DFT results

formula & symmetry & case & functional & result & experimental value \\
\hline
Ba$_3$Ti$_3$O$_6$(BO$_3$)$_2$ & P31m & - & r²SCAN with independent particles and HSE06's gap & electronic contribution to the relative permittivity at the independent-particle level 4.05; Abbe no. 27.7; spread of the absorption onset energy E$_{onset}$ between polarisations 0.19 eV; absorption coefficient at 589 nm 0.00 per μm & - \\
YSeF & P6$_3$/mmc & - & r²SCAN with independent particles and HSE06's gap & electronic contribution to the relative permittivity at the independent-particle level 4.92; Abbe no. 12.9; spread of the absorption onset energy E$_{onset}$ between polarisations 0.34 eV; theoretical maximum solar cell efficiency for a film 500 nm thick 0.7 %; absorption coefficient at 589 nm 0.00 per μm & - \\
NaCaNbS4 & Pnma & - & r²SCAN+rVV10 with independent particles and HSE06's gap & electronic contribution to the relative permittivity at the independent-particle level 5.04; Abbe no. 9.9; spread of the absorption onset energy E$_{onset}$ between polarisations 0.03 eV; theoretical maximum solar cell efficiency for a film 500 nm thick 2.4 %; absorption coefficient at 589 nm 0.00 per μm & - \\
InI & Cmcm & - & r²SCAN+rVV10 with independent particles and HSE06's gap & electronic contribution to the relative permittivity at the independent-particle level 8.94; spread of the absorption onset energy E$_{onset}$ between polarisations 0.61 eV; theoretical maximum solar cell efficiency for a film 30 nm thick 9.3 %; absorption coefficient at 589 nm 3.45 per μm & electronic permittivity 7.7 \\
Zr$_3$O$_3$N$_2$ & Cmcm & - & r²SCAN with independent particles and HSE06's gap & electronic contribution to the relative permittivity at the independent-particle level 5.05; Abbe no. 23.1; spread of the absorption onset energy E$_{onset}$ between polarisations 0.32 eV; absorption coefficient at 589 nm 0.00 per μm & - \\
K$_2$S$_2$O$_7$ & C2 & - & an independent-particle absorption spectrum (r²SCAN, shifted to HSE06's gap) & electronic contribution to the relative permittivity at the independent-particle level 2.26; Abbe no. 80.1; spread of the absorption onset energy E$_{onset}$ between polarisations 0.33 eV; calculated offset of the absorption edge above E$_g$ 1.24 eV & - \\
LiCaP & P4/nmm & gap: own, wavelength: 589, thickness: 500 & r²SCAN with independent particles and LAK's gap & electronic contribution to the relative permittivity at the independent-particle level 7.32 & - \\
ordered Hf$_{0.75}$Zr$_{0.25}$OSe & R3 & - & r²SCAN with independent particles and HSE06's gap & electronic contribution to the relative permittivity at the independent-particle level 7.23; Abbe no. 15.4; spread of the absorption onset energy E$_{onset}$ between polarisations 0.04 eV; theoretical maximum solar cell efficiency for a film 500 nm thick 0.2 %; absorption coefficient at 589 nm 0.00 per μm & - \\
K$_4$ZnP$_2$ & R-3m & - & r²SCAN+rVV10 with independent particles and HSE06's gap & electronic contribution to the relative permittivity at the independent-particle level 4.82; spread of the absorption onset energy E$_{onset}$ between polarisations 0.17 eV; theoretical maximum solar cell efficiency for a film 500 nm thick 11.3 %; absorption coefficient at 589 nm 0.22 per μm & - \\
B2S3 & Cm & - & r²SCAN with independent particles and HSE06's gap & electronic contribution to the relative permittivity at the independent-particle level 3.89; Abbe no. 11.2; spread of the absorption onset energy E$_{onset}$ between polarisations 0.21 eV; absorption coefficient at 589 nm 0.00 per μm & - \\
BaSnF4 & P4/nmm & - & r²SCAN with independent particles and HSE06's gap & electronic contribution to the relative permittivity at the independent-particle level 3.02; Abbe no. 24.1; spread of the absorption onset energy E$_{onset}$ between polarisations 0.59 eV; theoretical maximum solar cell efficiency for a film 500 nm thick 0.0 %; absorption coefficient at 589 nm 0.00 per μm & - \\
ordered Mg$_{0.75}$Zn$_{0.25}$O & I4/mmm & gap: HSE06, wavelength: 589, thickness: 500 & r²SCAN with independent particles and HSE06's gap & electronic contribution to the relative permittivity at the independent-particle level 3.18 & - \\
Ba$_3$HfS$_5$ & I4/mcm & - & r²SCAN+rVV10 with independent particles and HSE06's gap & electronic contribution to the relative permittivity at the independent-particle level 5.63; spread of the absorption onset energy E$_{onset}$ between polarisations 0.61 eV; theoretical maximum solar cell efficiency for a film 500 nm thick 16.0 %; absorption coefficient at 589 nm 0.00 per μm & - \\
SnTaNF$_4$ & P4 & - & r²SCAN with independent particles and HSE06's gap & electronic contribution to the relative permittivity at the independent-particle level 3.61; Abbe no. 19.0; spread of the absorption onset energy E$_{onset}$ between polarisations 0.51 eV; theoretical maximum solar cell efficiency for a film 500 nm thick 1.4 %; absorption coefficient at 589 nm 0.00 per μm & - \\
WO$_3$ & P6mm & - & an independent-particle absorption spectrum (r²SCAN+D4, shifted to HSE06's gap) & electronic contribution to the relative permittivity at the independent-particle level 4.76; static birefringence Δn (IPA) 0.163; static refractive index in the independent-particle approximation 2.18; calculated offset of the absorption edge above E$_g$ 0.68 eV & WO3 (P21/c): electronic permittivity 5 (300 K), size of the birefringence 0.42 (single crystal, 298 K, maximum birefringence, modified Chaulnes method), refractive index 2.5 (single crystal, 298 K, mean of principal indices, modified Chaulnes method) \\
Li$_2$Sn$_2$Te$_3$ & R-3m & - & r²SCAN+rVV10 with independent particles and HSE06's gap & electronic contribution to the relative permittivity at the independent-particle level 15.98; spread of the absorption onset energy E$_{onset}$ between polarisations 0.09 eV; theoretical maximum solar cell efficiency for a film 30 nm thick 14.3 %; absorption coefficient at 589 nm 34.30 per μm & - \\
SnWO$_3$F$_2$ & P1 & - & r²SCAN with independent particles and HSE06's gap & electronic contribution to the relative permittivity at the independent-particle level 4.11; Abbe no. 18.0; spread of the absorption onset energy E$_{onset}$ between polarisations 0.26 eV; theoretical maximum solar cell efficiency for a film 500 nm thick 0.1 %; absorption coefficient at 589 nm 0.00 per μm & - \\
SnSbTe2Cl & R3m & - & r²SCAN+rVV10 with independent particles and HSE06's gap & electronic contribution to the relative permittivity at the independent-particle level 17.90; spread of the absorption onset energy E$_{onset}$ between polarisations 0.00 eV; absorption coefficient at 589 nm 47.45 per μm & - \\
Cs$_3$Sn$_2$Br$_9$ & P6$_3$mc & - & r²SCAN+rVV10 with independent particles and HSE06's gap & electronic contribution to the relative permittivity at the independent-particle level 4.06; spread of the absorption onset energy E$_{onset}$ between polarisations 0.00 eV; theoretical maximum solar cell efficiency for a film 50 nm thick 4.7 %; absorption coefficient at 589 nm 0.00 per μm & - \\
Na$_2$LiSb & P6$_3$/mmc & - & r²SCAN with independent particles and r²SCAN's gap & electronic contribution to the relative permittivity at the independent-particle level 7.23; spread of the absorption onset energy E$_{onset}$ between polarisations 0.58 eV & - \\
ordered Rb$_{3.5}$Na$_{0.5}$ZnO$_3$ & P-1 & - & r²SCAN+rVV10 with independent particles and HSE06's gap & electronic contribution to the relative permittivity at the independent-particle level 3.07; Abbe no. 19.5; spread of the absorption onset energy E$_{onset}$ between polarisations 0.69 eV; theoretical maximum solar cell efficiency for a film 500 nm thick 2.5 %; absorption coefficient at 589 nm 0.00 per μm & - \\
CaGa$_2$As$_2$ & R-3m & - & an independent-particle absorption spectrum (r²SCAN, shifted to HSE06's gap) & electronic contribution to the relative permittivity at the independent-particle level 12.00; static birefringence Δn (IPA) 0.231; static refractive index in the independent-particle approximation 3.46; spread of the absorption onset energy E$_{onset}$ between polarisations 0.91 eV; calculated offset of the absorption edge above E$_g$ 0.48 eV & - \\
KSbBr4 & C2/c & - & r²SCAN+rVV10 with independent particles and HSE06's gap & electronic contribution to the relative permittivity at the independent-particle level 4.36; Abbe no. 11.4; spread of the absorption onset energy E$_{onset}$ between polarisations 0.16 eV; absorption coefficient at 589 nm 0.00 per μm & - \\
LiBaAs & P6$_3$/mmc & - & an independent-particle absorption spectrum (r²SCAN+rVV10, shifted to HSE06's gap) & electronic contribution to the relative permittivity at the independent-particle level 7.83; static birefringence Δn (IPA) 0.212; static refractive index in the independent-particle approximation 2.80; spread of the absorption onset energy E$_{onset}$ between polarisations 0.55 eV; calculated offset of the absorption edge above E$_g$ 0.03 eV & - \\
ordered CaMgGe$_{0.5}$Si$_{0.5}$ & P4mm & - & r²SCAN with independent particles and G0W0's gap & electronic contribution to the relative permittivity at the independent-particle level 14.21; spread of the absorption onset energy E$_{onset}$ between polarisations 0.78 eV & - \\
BaZnAsH & P3m1 & - & r²SCAN with independent particles and r²SCAN's gap & electronic contribution to the relative permittivity at the independent-particle level 9.59; spread of the absorption onset energy E$_{onset}$ between polarisations 0.19 eV & - \\
Mg2CdMoO6 & R3 & gap: HSE06, wavelength: 589, thickness: 500 & r²SCAN with independent particles and HSE06's gap & electronic contribution to the relative permittivity at the independent-particle level 5.01 & - \\
Zn$_2$InSi$_2$As$_5$ & C222$_1$ & - & r²SCAN+rVV10 with independent particles and HSE06's gap & electronic contribution to the relative permittivity at the independent-particle level 10.56; spread of the absorption onset energy E$_{onset}$ between polarisations 0.05 eV; theoretical maximum solar cell efficiency for a film 100 nm thick 16.4 %; absorption coefficient at 589 nm 3.25 per μm & - \\
Pd3BrCl5 & P-1 & gap: HSE06, wavelength: 2000, thickness: 500 & r²SCAN+rVV10 with independent particles and HSE06's gap & electronic contribution to the relative permittivity at the independent-particle level 4.86 & - \\
Hg$_7$Sb$_2$OF$_{14}$ & P1 & - & r²SCAN with independent particles and HSE06's gap & electronic contribution to the relative permittivity at the independent-particle level 3.57; Abbe no. 7.1; spread of the absorption onset energy E$_{onset}$ between polarisations 0.61 eV; theoretical maximum solar cell efficiency for a film 500 nm thick 5.9 %; absorption coefficient at 589 nm 0.00 per μm & - \\
CaGeN$_2$ & I-42d & - & r²SCAN with independent particles and HSE06's gap & electronic contribution to the relative permittivity at the independent-particle level 4.91; Abbe no. 26.4; spread of the absorption onset energy E$_{onset}$ between polarisations 0.70 eV; absorption coefficient at 589 nm 0.00 per μm & - \\
InPaO$_4$ & C2/c & gap: HSE06, wavelength: 589, thickness: 500 & r²SCAN+rVV10 with independent particles and HSE06's gap & electronic contribution to the relative permittivity at the independent-particle level 4.70 & - \\